Calculated properties

| Compound | Symmetry | Method | Cell volume V [Å³] | Number of formula units Z | Volume per atom [Å³] |
|---|---|---|---|---|---|
| HfZrTa₂V₄Ge₄ | I4mm, No. 107 | DFT (LDA) | 364.3 | 2 | 15.18 |